Computed values

PbI<sub>2</sub>/In2Se3-tet vdW heterojunction | r2SCAN+rVV10 with HSE06 band edges | conduction band offset of PbI<sub>2</sub> with respect to In<sub>2</sub>Se<sub>3</sub>-tet -0.274 eV
BiI<sub>3</sub>/InSe vdW heterojunction | r2SCAN+rVV10 with HSE06 band edges | conduction band offset of BiI<sub>3</sub> with respect to InSe -0.544 eV
HfSe2 on CdPSe3 | r2SCAN+rVV10 with HSE06 band edges | conduction band offset of HfSe<sub>2</sub> with respect to CdPSe<sub>3</sub> -0.869 eV
PtTeSe/ZrSSe vdW heterojunction | r2SCAN+rVV10 with HSE06 band edges | conduction band offset of PtTeSe with respect to ZrSSe 0.374 eV